Crystal, Symmetry, Method, Result
Zr2TaAl, Pmmm, r2SCAN meta-GGA, energy above hull 112 meV/atom; cohesive energy 5.93 eV/atom; states at Fermi level 0.76 per eV per atom; unenhanced Sommerfeld coefficient 7.16 mJ/(mol K²); density 8.12 g/cm³; formation energy with spin-orbit coupling -0.194 eV/atom
AgNY3, "Imma, No. 74", r2SCAN meta-GGA, energy above hull 0.0 meV/atom; cohesive energy 4.92 eV/atom; states at Fermi level 0.76 per eV per atom; unenhanced Sommerfeld coefficient 8.95 mJ/(mol K²); density 5.96 g/cm³
Al8Cr4Pr, "I4/mmm, No. 139", r2SCAN meta-GGA, energy above hull 7 meV/atom; states at Fermi level 0.27 per eV per atom; unenhanced Sommerfeld coefficient 8.3 mJ/(mol K²); density 4.33 g/cm³; net moment without 4f moments 0.00 μB per formula unit
Ni2RhTe4, "Imma, No. 74", r2SCAN meta-GGA, energy above hull 3 meV/atom; cohesive energy 3.72 eV/atom; states at Fermi level 0.52 per eV per atom; unenhanced Sommerfeld coefficient 8.61 mJ/(mol K²); density 7.77 g/cm³; formation energy with spin-orbit coupling -0.311 eV/atom